r²SCAN+U run on CrLi2O3 in No. 36 finished: E_f = -2.17 eV atom⁻¹
r²SCAN run on RhIrAl2 in P4/mmm finished: E_f = -1.11 eV atom⁻¹
r²SCAN run on BaIn2P in P4/nmm finished: E_f = -0.68 eV atom⁻¹
PBE run on F13Hf2Tl5 in No. 12 finished: E_f = -2.82 eV atom⁻¹
LDA run on ZrFeAs in P-62m finished: E_f = -0.82 eV atom⁻¹
r²SCAN run on MoRuTcZn in No. 129 finished: E_f = -0.03 eV atom⁻¹
r²SCAN run on FHfN in No. 11 finished: E_f = -2.83 eV atom⁻¹
RPBE run on Al3NiPt in No. 156 (remark: doubtful: it includes the strain energy of another functional's geometry) finished: E_f = -0.75 eV atom⁻¹
PBEsol run on C2HfSi in No. 115 finished: E_f = 0.02 eV atom⁻¹
PBE run on In2Ga3AlSb4As2 in Cm (remark: doubtful: it includes the strain energy of another functional's geometry) finished: E_f = -0.14 eV atom⁻¹
r²SCAN run on C2N3Na in No. 5 finished: E_f = -0.21 eV atom⁻¹
LDA run on AlN3ScY in No. 156 (remark: doubtful: it includes the strain energy of another functional's geometry) finished: E_f = -2.08 eV atom⁻¹
PBE run on GeLaTe in No. 129 finished: E_f = -0.95 eV atom⁻¹
r²SCAN+rVV10 run on Br2FK in No. 123 finished: E_f = -1.46 eV atom⁻¹
r²SCAN run on AgCu2Ir in No. 123 finished: E_f = 0.17 eV atom⁻¹
RPBE run on C2MoTa3 in No. 156 finished: E_f = -0.53 eV atom⁻¹
r²SCAN+U run on CoWO4·H2O in No. 2 finished: E_f = -1.63 eV atom⁻¹
PBEsol run on AgLiMgSn in No. 216 finished: E_f = -0.30 eV atom⁻¹
HSE06 run on H6InK2Rh in No. 160 finished: E_f = -0.21 eV atom⁻¹
r²SCAN+rVV10 run on InSe2Zr in No. 166 finished: E_f = -1.10 eV atom⁻¹
r²SCAN+rVV10 run on KNaO3Ti in No. 15 finished: E_f = -2.71 eV atom⁻¹
r²SCAN run on CoMgO2 in No. 12 finished: E_f = -2.02 eV atom⁻¹
r²SCAN+U run on KMnO8S2 in No. 12 finished: E_f = -1.84 eV atom⁻¹
r²SCAN+rVV10 run on o-silicon diphosphide in No. 55 finished: E_f = -0.15 eV atom⁻¹
r²SCAN+rVV10 run on Al2BaTe4 in No. 97 finished: E_f = -1.05 eV atom⁻¹
LDA run on 1T-rhodium ditelluride (remark: doubtful: it includes the strain energy of another functional's geometry) finished: E_f = -0.42 eV atom⁻¹
r²SCAN+rVV10 run on K2Mo5ReS6 in No. 6 finished: E_f = -0.85 eV atom⁻¹
r²SCAN run on AcO4V in No. 141 finished: E_f = -3.29 eV atom⁻¹
PBEsol run on ZrGeC2 in R3m finished: E_f = 0.27 eV atom⁻¹
r²SCAN run on AsAuN3Ta5 in No. 156 finished: E_f = -0.67 eV atom⁻¹
r²SCAN run on Co15Lu2Mg2 in No. 164 finished: E_f = 0.01 eV atom⁻¹
PBEsol run on ordered Zr0.5Hf0.5O2 in No. 65 (remark: doubtful: it includes the strain energy of another functional's geometry) finished: E_f = -3.49 eV atom⁻¹